First-principles data

| crystal | symmetry | functional | remark | refr. index | birefringence δ | measured |
|---|---|---|---|---|---|---|
| ilmenite-type CuVO3 | R-3, rhombohedral | r2SCAN, of the electrons alone, at long wavelengths | - | 4.254 | 0.567 | - |
| double perovskite Ca2AlTaO6 | - | r2SCAN0 | of the electrons alone, at long wavelengths | 1.91 | 0.0105 | - |
| Li2GeO3 | Cmc21, orthorhombic | HSE06 | of the electrons alone, at long wavelengths | 1.66 | 0.0314 | refractive index 1.73 (orthorhombic, at 589 nm) |
| AlSb | F-43m | HSE06+D3 | of the electrons alone, at long wavelengths | 3.13 | 0.000 | refractive index 3.2 (cubic, at 5000 nm) |